Calculated properties

a learned potential, harmonic, at constant volume, without any electrons' part, on a structure that the potential relaxed and DFT didn't gives Ga<sub>38</sub>Co<sub>39</sub>Zr<sub>3</sub> (space group P4/m) a MLIP harmonic C<sub>V</sub>(298 K) of 1864 J/(mol K). a learned potential, harmonic, at constant volume, without any electrons' part, on a structure that the potential relaxed and DFT didn't predicts that Nb<sub>17</sub>Hf<sub>16</sub>Ge<sub>15</sub> (space group Cm) has a MLIP harmonic C<sub>V</sub>(298 K) of 1123 J/(mol K). a learned potential, harmonic, at constant volume, on a structure that the potential relaxed and DFT didn't gives CsH<sub>3</sub>SSe (space group Cm) a MLIP harmonic C<sub>V</sub>(298 K) of 106.2 J/(mol K). PET-MAD, harmonic, at constant volume, on a structure that the potential relaxed and DFT didn't predicts that Sn<sub>2</sub>ZnSiO<sub>5</sub> (space group P2<sub>1</sub>) has a MLIP harmonic C<sub>V</sub>(298 K) of 171.0 J/(mol K). PET-MAD, harmonic, at constant volume, on a structure that the potential relaxed and DFT didn't gives LaBaSbO<sub>5</sub> (space group Pnma) a MLIP harmonic C<sub>V</sub>(298 K) of 163.2 J/(mol K). a learned potential, harmonic, at constant volume, without any electrons' part, on a structure that the potential relaxed and DFT didn't predicts that Pt<sub>2</sub>Pr (space group Fd-3m) has a MLIP harmonic C<sub>V</sub>(298 K) of 72.9 J/(mol K). PET-MAD, harmonic, at constant volume, on a structure that the potential relaxed and DFT didn't predicts that Cu<sub>4</sub>SrO<sub>3</sub> (space group Cm) has a MLIP harmonic C<sub>V</sub>(298 K) of 169.6 J/(mol K). a learned potential, harmonic, at constant volume, without any electrons' part, on a structure that the potential relaxed and DFT didn't predicts that Hf<sub>2</sub>Sb<sub>3</sub>Te (space group Cm) has a MLIP harmonic C<sub>V</sub>(298 K) of 144.6 J/(mol K). PET-MAD, harmonic, at constant volume, on a structure that the potential relaxed and DFT didn't gives InNiC (space group Pm) a MLIP harmonic C<sub>V</sub>(298 K) of 55.8 J/(mol K). a learned potential, harmonic, at constant volume, without any electrons' part, on a structure that the potential relaxed and DFT didn't gives Fe<sub>3</sub>CaNa<sub>4</sub>P<sub>4</sub>O<sub>16</sub> (space group Pm) a MLIP harmonic C<sub>V</sub>(298 K) of 487 J/(mol K). PET-OMat, harmonic, at constant volume, on a structure that the potential relaxed and DFT didn't gives YFeSc2O6 (space group Pc) a MLIP harmonic C<sub>V</sub>(298 K) of 198 J/(mol K). a learned potential, harmonic, at constant volume, on a structure that the potential relaxed and DFT didn't gives RuYLiH<sub>6</sub> (space group F-43m) (element: Li) a MLIP harmonic C<sub>V</sub>(298 K) of 107.1 J/(mol K).